First-principles data

SmPd2Si2 [I4/mmm] by r²SCAN -> ΔE_hull 0.0 meV atom⁻¹, electronic density of states at the Fermi level N(EF) 0.41 per eV per atom, bare Sommerfeld coefficient 4.90 mJ/(mol K²), mass density 8.02 g/cc
CaCu4Al8 [I4/mmm] by r²SCAN -> constant-volume heat capacity at 50 K 49 J/(mol K), constant-volume heat capacity at 100 K 157 J/(mol K), constant-volume heat capacity at 200 K 260 J/(mol K), constant-volume heat capacity at 298 K 292 J/(mol K), constant-volume heat capacity at 600 K 316 J/(mol K), constant-volume heat capacity at 1000 K 321 J/(mol K)
ScCu2Zn [P6_3/mmc] by r²SCAN -> ΔE_hull 6 meV atom⁻¹, atomization energy per atom 3.60 eV atom⁻¹, electronic density of states at the Fermi level N(EF) 0.61 per eV per atom, bare Sommerfeld coefficient 5.80 mJ/(mol K²), mass density 6.55 g/cc
NaLi4Zn3F12 [Im-3] by r²SCAN -> ΔE_hull 55 meV atom⁻¹, atomization energy per atom 3.80 eV atom⁻¹, electronic density of states at the Fermi level N(EF) 0.75 per eV per atom, bare Sommerfeld coefficient 35.6 mJ/(mol K²), mass density 3.94 g/cc
Zn2Pt2SnO8 [Pnnm] by r2SCAN, harmonic -> upper edge divided by lower edge of the lowest-frequency gap in the r2SCAN phonon spectrum (set to 1 without a gap) 1.17, r2SCAN ZPE 70.3 meV atom⁻¹, lattice vibrational entropy (r2SCAN, T = 298 K) 244 J/(mol K)
CoNi2InN [P4/mmm] by r²SCAN -> ΔE_hull 42 meV atom⁻¹, atomization energy per atom 4.32 eV atom⁻¹, electronic density of states at the Fermi level N(EF) 0.53 per eV per atom, bare Sommerfeld coefficient 6.30 mJ/(mol K²), mass density 8.97 g/cc
Ca6Cu16N [Im-3m] by r²SCAN -> ΔE_hull 7 meV atom⁻¹, atomization energy per atom 3.67 eV atom⁻¹, electronic density of states at the Fermi level N(EF) 0.27 per eV per atom, bare Sommerfeld coefficient 14.5 mJ/(mol K²), mass density 5.91 g/cc
Cr(N2H5)2(SO4)2 [P-1] by r2SCAN+rVV10 -> vibrational entropy S_vib at T = 50 K 22 J/(mol K), vibrational entropy S_vib at T = 100 K 80 J/(mol K), vibrational entropy S_vib at T = 200 K 192 J/(mol K), vibrational entropy S_vib at T = 298 K 290 J/(mol K), vibrational entropy S_vib at T = 600 K 530 J/(mol K), vibrational entropy S_vib at T = 1000 K 762 J/(mol K)
Ta5Ru [C2/m], +3% [010] uniaxial strain by PBEsol+DMFT -> Sommerfeld coefficient γ 9.288 mJ/(mol K²)
Sr2ErRuO6 [P21/c] by r²SCAN -> constant-volume heat capacity at 50 K 41 J/(mol K), constant-volume heat capacity at 100 K 99 J/(mol K), constant-volume heat capacity at 200 K 169 J/(mol K), constant-volume heat capacity at 298 K 203 J/(mol K), constant-volume heat capacity at 600 K 235 J/(mol K), constant-volume heat capacity at 1000 K 244 J/(mol K)
Ag3Sn [Fm-3m] by r²SCAN -> ΔE_hull 55 meV atom⁻¹, atomization energy per atom 2.91 eV atom⁻¹, electronic density of states at the Fermi level N(EF) 0.22 per eV per atom, bare Sommerfeld coefficient 2.08 mJ/(mol K²), mass density 9.67 g/cc, E_form (SOC) 0.058 eV atom⁻¹ [measured: Ag3Sn (Pmmn): density 9.83 g/cm³ (aged filings), formation enthalpy -16.8 kJ/mol (298 K)]
ErOs2Si2 [I4/mmm] by r²SCAN (remark: 4f levels left out) -> ΔE_hull 0.0 meV atom⁻¹, electronic density of states at the Fermi level N(EF) 0.52 per eV per atom, bare Sommerfeld coefficient 6.10 mJ/(mol K²), mass density 12.2 g/cc, E_form (SOC) -0.786 eV atom⁻¹
Ba5Ga2Sb [I4/mcm] by r²SCAN -> ΔE_hull 0.0 meV atom⁻¹, atomization energy per atom 2.97 eV atom⁻¹, electronic density of states at the Fermi level N(EF) 0.45 per eV per atom, bare Sommerfeld coefficient 8.40 mJ/(mol K²), mass density 4.84 g/cc, E_form (SOC) -0.673 eV atom⁻¹
Pd3AuGa [P-1] by r²SCAN -> ΔE_hull 43 meV atom⁻¹, atomization energy per atom 4.10 eV atom⁻¹, electronic density of states at the Fermi level N(EF) 0.39 per eV per atom, bare Sommerfeld coefficient 4.65 mJ/(mol K²), mass density 12.64 g/cc, E_form (SOC) -0.389 eV atom⁻¹
C12H12Br4CuN2 [P-1], lattice parameters set to C12H12Cl4CuN2 values by PBEsol+DMFT -> Sommerfeld coefficient γ 8.43 mJ/(mol K²)
Sc3PtIn3Sn2 [P-62m] by r²SCAN -> ΔE_hull 83 meV atom⁻¹, atomization energy per atom 4.12 eV atom⁻¹, electronic density of states at the Fermi level N(EF) 0.69 per eV per atom, bare Sommerfeld coefficient 14.58 mJ/(mol K²), mass density 7.58 g/cc, E_form (SOC) -0.616 eV atom⁻¹
Sr3Ge2O7 [I4/mmm] by r²SCAN -> vibrational entropy S_vib at T = 50 K 11 J/(mol K), vibrational entropy S_vib at T = 100 K 55 J/(mol K), vibrational entropy S_vib at T = 200 K 160 J/(mol K), vibrational entropy S_vib at T = 298 K 247 J/(mol K), vibrational entropy S_vib at T = 600 K 432 J/(mol K), vibrational entropy S_vib at T = 1000 K 578 J/(mol K)
Mg2Ti7O15 [P2_1/m] by r2SCAN+U -> ΔE_hull 0.0 meV atom⁻¹, electronic density of states at the Fermi level N(EF) 0.07 per eV per atom, bare Sommerfeld coefficient 4.1 mJ/(mol K²), mass density 3.75 g/cc
LaMgCu5 [Pnma] by r²SCAN -> ΔE_hull 0.0 meV atom⁻¹, atomization energy per atom 3.76 eV atom⁻¹, electronic density of states at the Fermi level N(EF) 0.41 per eV per atom, bare Sommerfeld coefficient 6.72 mJ/(mol K²), mass density 7.13 g/cc
Ba2NiSbO6 [Fm-3m] by PBEsol+DMFT -> Sommerfeld coefficient γ 11.31 mJ/(mol K²)
Mn2TaAl [P4/mmm] by r²SCAN -> ΔE_hull 82 meV atom⁻¹, atomization energy per atom 4.66 eV atom⁻¹, electronic density of states at the Fermi level N(EF) 0.59 per eV per atom, bare Sommerfeld coefficient 5.52 mJ/(mol K²), mass density 8.88 g/cc, E_form (SOC) -0.163 eV atom⁻¹
AgIn3Sb2Te2 [P-4m2] by r2SCAN+rVV10 -> vibrational entropy S_vib at T = 50 K 78.4 J/(mol K), vibrational entropy S_vib at T = 100 K 168.8 J/(mol K), vibrational entropy S_vib at T = 200 K 290.4 J/(mol K), vibrational entropy S_vib at T = 298 K 366.4 J/(mol K), vibrational entropy S_vib at T = 600 K 504.0 J/(mol K), vibrational entropy S_vib at T = 1000 K 605.6 J/(mol K)
Nb4W3Mo2 [P-3m1] by r²SCAN -> ΔE_hull 1 meV atom⁻¹, atomization energy per atom 6.86 eV atom⁻¹, electronic density of states at the Fermi level N(EF) 0.50 per eV per atom, bare Sommerfeld coefficient 10.62 mJ/(mol K²), mass density 12.36 g/cc, E_form (SOC) -0.083 eV atom⁻¹
RbLiCl2 [Cmcm] by r2SCAN+rVV10 -> constant-volume heat capacity at 50 K 38.8 J/(mol K), constant-volume heat capacity at 100 K 65.2 J/(mol K), constant-volume heat capacity at 200 K 85.6 J/(mol K), constant-volume heat capacity at 298 K 92.4 J/(mol K), constant-volume heat capacity at 600 K 98.0 J/(mol K), constant-volume heat capacity at 1000 K 99.2 J/(mol K)